* LiMnPt<sub>2</sub>Sn<sub>2</sub> [#115]: HSE12s conventional cell volume (6 atoms) 120.5 Å³, volume per atom 20.09 Å³
* TiTaCo<sub>2</sub>Al<sub>2</sub> [#6]: r²SCAN cell volume (6 atoms) 82.61 Å³
* In2NP [Pmn21]: r²SCAN unit cell volume (8 atoms) 160.8 Å³
* CaTa<sub>2</sub>V<sub>2</sub>O<sub>11</sub> [#166]: PBE+U unit cell volume (hexagonal axes) 713.8 Å³, number of formula units Z 3
* InTi<sub>2</sub>Mo [#123]: PET-OMat-S (machine-learned potential) cell volume (Z = 1) 70.71 Å³, volume per atom 17.68 Å³
* In<sub>2</sub>AlNAs<sub>2</sub> [#156]: r²SCAN+SOC volume of the conventional unit cell 132.0 Å³, number of atoms in the cell 6
* NaInSi<sub>2</sub>O<sub>6</sub> [#15]: HSE unit cell volume 469.2 Å³, number of atoms in the cell 40
* Ni<sub>2</sub>ZnSi<sub>2</sub> [#12]: HSE conventional cell volume 136.0 Å³, number of formula units Z 2
* Sr<sub>2</sub>PdAl<sub>2</sub>Ga [#187]: GGA-PBEsol volume of the conventional unit cell (Z = 1) 151.0 Å³
* ZrTaGe₂ [Pmmm]: PET-MAD-S 1.6 (machine-learned potential) unit cell volume 71.45 Å³, number of atoms in the cell 4, volume per atom 17.86 Å³
* W2ReS6 [Cm]: optB88-vdW unit cell volume 326.6 Å³, number of formula units Z 2
* Rh3Te4 [C2/m]: SevenNet-0 (machine-learned potential) volume of the conventional unit cell (14 atoms) 315.6 Å³
* cassiterite (stannic oxide): HSE cell volume V 72.10 Å³, number of atoms in the cell 6
* Hf2CSb [P63/mmc]: r²SCAN unit cell volume 138.6 Å³, number of formula units Z 2
* ZrRuNiSi<sub>2</sub> [#119]: SevenNet-0 (machine-learned potential) unit cell volume (Z = 2) 148.2 Å³
* InZn [#12]: LDA volume of the conventional unit cell (4 atoms) 77.36 Å³, volume per atom 19.34 Å³
* Cs<sub>2</sub>RbAg<sub>2</sub>F<sub>7</sub> [#139]: r²SCAN cell volume 451.0 Å³, number of atoms in the cell 24
* GaAl(PO<sub>4</sub>)<sub>2</sub> [#5]: r²SCAN cell volume 342.0 Å³, number of formula units Z 2
* CaSn4 [Imma]: r²SCAN cell volume (20 atoms) 549.2 Å³
* Al<sub>3</sub>PAsSb [#8]: HSE volume of the conventional unit cell (24 atoms) 578.0 Å³
* TlInSi<sub>2</sub>Se<sub>6</sub> [#140]: r²SCAN+rVV10 cell volume V (Z = 4) 1177 Å³
* TaSi [Fm-3m]: SevenNet-l3i5 (machine-learned potential) unit cell volume (8 atoms) 135.9 Å³
* B20 PdGa: r²SCAN0 unit cell volume (8 atoms) 115.9 Å³
* Nb2AgC [P63/mmc]: GGA-PBEsol cell volume V (8 atoms) 118.3 Å³